{"compound": "WRe3", "space_group": "P42/mmc", "method": "r2SCAN", "density [g/cm³]": 20.33, "energy above competing phases [meV/atom]": 118, "cohesive energy [eV/atom]": 7.55, "states at Fermi level [per eV per atom]": 0.69}
{"compound": "GeO4Sn2", "space_group": "P21/c", "method": "r2SCAN+rVV10", "density [g/cm³]": 5.79, "energy above competing phases [meV/atom]": 56, "cohesive energy [eV/atom]": 4.82}